First-principles data

crystal & symmetry & theory & remark & result \\
\hline
SnRh₂ & Pnma & DFT (r2SCAN) & - & tin electric field gradient (Vzz) 10.1 ×10²¹ V/m²; asymmetry parameter η of the Sn EFG tensor 0.13 \\
crystalline Re₃Ru gate electrode on a-Al₂O₃, with 4.5 O/nm² at the interface & - & r2SCAN with HSE06 band edges & a learned potential made the glass; doubtful & barrier height ΦBp 3.485 eV \\
Fe₂Mn₂Cd₃Li₅Rb₇Se₁₄ & C2 & r2SCAN+rVV10 & - & magnetization M 0.00 μB per atom \\
diamond (111) covered by Ti₃Sb & - & r2SCAN with HSE06 band edges & this method failed its lab check & barrier height ΦBn 3.86 eV; barrier height ΦBp 1.44 eV \\